Compound, Symmetry, Functional, Result
hexagonal MgInZrN3, "P63mc, no. 186", r2SCAN, unit cell volume 152.9 Å³; number of formula units Z 2; volume per atom 12.74 Å³
CaAl6, Cmmm, r2SCAN, unit cell volume 274.4 Å³; number of formula units Z 2; volume per atom 19.60 Å³
thiospinel CuIr2S4, -, PBE, unit cell volume 979.4 Å³; number of formula units Z 8; volume per atom 17.49 Å³
monoclinic Na5AuCl4, "C2/m, no. 12", HSE06, unit cell volume (Z = 2) 473.4 Å³
Mn3Ni2PdAs3, Imm2, r2SCAN, unit cell volume 282.6 Å³; number of formula units Z 2
orthorhombic BaHg2, "Imma, no. 74", PET-MAD-S 1.6 (machine-learned potential), unit cell volume (Z = 4) 377.8 Å³
monoclinic Ba2GdMoO6, "C2/m, no. 12", r2SCAN+U, unit cell volume 303.2 Å³; number of formula units Z 2
tetragonal Fe2NiPd, "P4/mmm, no. 123", SCAN+rVV10, unit cell volume 48.78 Å³; number of formula units Z 1
CaCdO2, Pmmm, HSE06, unit cell volume 160.4 Å³; number of formula units Z 3
L12 PtPd3, -, PBE, unit cell volume 61.28 Å³; number of formula units Z 1; volume per atom 15.32 Å³
hexagonal YScZn4, "P6/mmm, no. 191", r2SCAN, unit cell volume (6 atoms) 111.3 Å³
orthorhombic CoAuSi2, "Pmn21, no. 31", SevenNet-l3i5 (machine-learned potential), unit cell volume 118.1 Å³; number of formula units Z 2
tetragonal W2Ru, "I4/mmm, no. 139", r2SCAN, unit cell volume 92.53 Å³; number of formula units Z 2; volume per atom 15.42 Å³
hexagonal MnMoN2, "P63/mmc, no. 194", PET-OMat-S (machine-learned potential), unit cell volume (8 atoms) 74.76 Å³
tetragonal MgZn3Te4, "P-4m2, no. 115", MS-B86bl, unit cell volume 243.1 Å³; number of atoms in the cell 8
trigonal CaZn5O6, "P3m1, no. 156", rigid-ion Morse (force field), unit cell volume 151.8 Å³; number of formula units Z 1